formula & space group & case & functional & result \\
\hline
Bi$_5$SbS$_3$Te$_6$ & Cm, #8 & - & PET-OMAD-S+D3(BJ) (machine-learned potential) & G$_H$ 18.70 GPa; modulus of elasticity (Hill average) 48.90 GPa; ν$_H$ 0.307 \\
BaCaZnSn & F-43m & - & PBEsol & G$_H$ 20.67 GPa; modulus of elasticity (Hill average) 51.33 GPa; second-order elastic constant C$_{11}$ 55.09 GPa; second-order elastic constant C$_{12}$ 22.17 GPa; second-order elastic constant C$_{44}$ 24.06 GPa; ν$_H$ 0.242 \\
Hf$_3$C$_2$N & P$\bar{3}$m1, #164 & - & MACE-MPA-0 (machine-learned potential) & G$_H$ 190.6 GPa; modulus of elasticity (Hill average) 463.8 GPa; second-order elastic constant C$_{11}$ 544.0 GPa; second-order elastic constant C$_{12}$ 157.0 GPa; second-order elastic constant C$_{13}$ 142.6 GPa; second-order elastic constant C$_{33}$ 489.1 GPa \\
Hf$_3$S$_3$Se$_2$Te & Cm, #8 & - & rVV10 & G$_H$ 21.06 GPa; modulus of elasticity (Hill average) 52.21 GPa; ν$_H$ 0.240 \\
V-Mo compound V$_2$Mo$_3$ & R$\bar{3}$m, #166 & - & MACE-MPA-0 (machine-learned potential) & G$_H$ 93.70 GPa; modulus of elasticity (Hill average) 252.9 GPa; second-order elastic constant C$_{11}$ 387.9 GPa; second-order elastic constant C$_{12}$ 204.7 GPa; second-order elastic constant C$_{13}$ 234.8 GPa; second-order elastic constant C$_{33}$ 398.1 GPa \\
HfZr$_2$CrN$_4$ (hafnium zirconium chromium nitride) & C2, #5 & - & MACE-MPA-0 (machine-learned potential) & G$_H$ 115.4 GPa; modulus of elasticity (Hill average) 296.9 GPa; ν$_H$ 0.286; longitudinal sound velocity v$_l$ (polycrystalline) 6.691 km/s; isotropic aggregate V$_S$ 3.660 km/s; Debye temperature from elastic wave velocities 541.5 K \\
Ca-Ti-Ir compound CaTi$_2$Ir$_3$ & P4/mmm, #123 & - & PET-MAD-S 1.6 (machine-learned potential) & G$_H$ 67.19 GPa; modulus of elasticity (Hill average) 174.8 GPa; second-order elastic constant C$_{11}$ 246.7 GPa; second-order elastic constant C$_{12}$ 104.5 GPa; second-order elastic constant C$_{13}$ 92.67 GPa; second-order elastic constant C$_{33}$ 246.3 GPa \\
Sc-Cu-Pt compound Sc$_3$CuPt & P2/m, #10 & superlattice with 1/1 periodicity & PET-MAD-S 1.6 (machine-learned potential) & G$_H$ 33.77 GPa; modulus of elasticity (Hill average) 89.82 GPa; ν$_H$ 0.330; longitudinal sound velocity v$_l$ (polycrystalline) 4.510 km/s; isotropic aggregate V$_S$ 2.272 km/s; Debye temperature from elastic wave velocities 279.5 K \\
Cs2PtHgBr6 & I4/mmm & - & PET-OMat-S (machine-learned potential) & G$_H$ 3.06 GPa; modulus of elasticity (Hill average) 8.40 GPa; second-order elastic constant C$_{11}$ 13.40 GPa; second-order elastic constant C$_{12}$ 12.51 GPa; second-order elastic constant C$_{13}$ 3.88 GPa; second-order elastic constant C$_{33}$ 33.75 GPa \\
Mo2Ag2NiAl3 & P4mm & - & PET-OMat-S (machine-learned potential) & G$_H$ 51.65 GPa; modulus of elasticity (Hill average) 138.0 GPa; second-order elastic constant C$_{11}$ 185.4 GPa; second-order elastic constant C$_{12}$ 151.2 GPa; second-order elastic constant C$_{13}$ 101.2 GPa; second-order elastic constant C$_{33}$ 187.7 GPa \\
In-Ag-Al compound In$_4$AgAl$_3$ & P4/mmm, #123 & - & PET-MAD-S 1.6 (machine-learned potential) & G$_H$ 7.62 GPa; modulus of elasticity (Hill average) 21.86 GPa; second-order elastic constant C$_{11}$ 68.93 GPa; second-order elastic constant C$_{12}$ 54.57 GPa; second-order elastic constant C$_{13}$ 46.59 GPa; second-order elastic constant C$_{33}$ 73.94 GPa \\
CsK$_2$F$_3$ (cesium potassium fluoride) & P$\bar{3}$m1, #164 & - & PET-MAD-S 1.6+D3(BJ) (machine-learned potential) & G$_H$ 15.02 GPa; modulus of elasticity (Hill average) 39.16 GPa; second-order elastic constant C$_{11}$ 53.49 GPa; second-order elastic constant C$_{12}$ 21.01 GPa; second-order elastic constant C$_{13}$ 26.42 GPa; second-order elastic constant C$_{33}$ 44.82 GPa \\